rhombohedral MgPdF6(0001) on rhombohedral NiTiO3(0001)
functional: r²SCAN+rVV10 with HSE06 band edges
valence-band offset (MgPdF6 minus NiTiO3): -1.51 eV
conduction-band offset (MgPdF6 minus NiTiO3): -1.44 eV

Ag3PbCl2F6 in C2/m
functional: r²SCAN
density of states at the Fermi level with spin-orbit coupling: 0.33 per eV per atom

Sr3CaS4 in Cmmm, Vac_S^{0}, sulfur-rich environment
functional: r²SCAN
formation energy: 5.35 eV

Y3Mg3IrCuGa in P-6
functional: r²SCAN
Cu-site Vzz: 2.09 ×10²¹ V/m²
EFG asymmetry parameter η at the Cu site: 0.00
magnitude of e²qQ/h at the Cu site: 11.1 MHz
highest nuclear quadrupole resonance frequency of copper: 5.55 MHz
Ga-site Vzz: 4.66 ×10²¹ V/m²
EFG asymmetry parameter η at the Ga site: 0.00

Pd2Pt2P in Ccc2
functional: r²SCAN
P-site Vzz: -1.30 ×10²¹ V/m²
EFG asymmetry parameter η at the P site: 0.71

PtCu4Zn3 in Pmma
functional: r²SCAN
average QTAIM atomic volume of Pt: 18.7 Å^3
average QTAIM atomic volume of Cu: 11.9 Å^3
average QTAIM atomic volume of Zn: 11.9 Å^3

lanthanum titanium trioxide (LaTiO3) in P4/mbm
functional: r²SCAN+U
heat of formation: -3.54 eV atom⁻¹

Fm-3m BaSe(100) on Fdd2 PtF4(010), fit 3
functional: r²SCAN+rVV10
work of interfacial separation: 1.40 J/m2
minimum interfacial distance: 2.50 angstrom
interface dipole potential step ΔV: -5.11 eV

La3Au4In4 in Immm
functional: r²SCAN
number of electrons in occupied 5d states per La atom: 2.2
centroid of the occupied La 5d PDOS (EF = 0): -2.34 eV
number of electrons in occupied 4f states per La atom: 0.2
centroid of the occupied La 4f PDOS (EF = 0): -1.87 eV
number of electrons in occupied 5d states per Au atom: 9.5
centroid of the occupied Au 5d PDOS (EF = 0): -5.06 eV

benitoite-type KMgP3O9
functional: r²SCAN
highest polar longitudinal optical phonon frequency: 1351 cm^-1

Ba3Ag2In3 in Cmcm
functional: r²SCAN
free-carrier plasma frequency: 2.45 eV
root-mean-square Fermi velocity: 3.04 ×10⁵ m/s
ρλ: 28.2 ×10⁻¹⁶ Ω m²
ħω_p,min: 2.28 eV
ωp,max: 2.73 eV
ρλ along the most favorable axis: 21.5 ×10⁻¹⁶ Ω m²

C6H2K2N2O4 in Pnma
functional: r²SCAN+rVV10
K-site Vzz: 1.14 ×10²¹ V/m²
EFG asymmetry parameter η at the K site: 0.73
magnitude of e²qQ/h at the K site: 1.67 MHz
highest nuclear quadrupole resonance frequency of potassium: 0.906 MHz
N-site Vzz: -9.57 ×10²¹ V/m²
EFG asymmetry parameter η at the N site: 0.34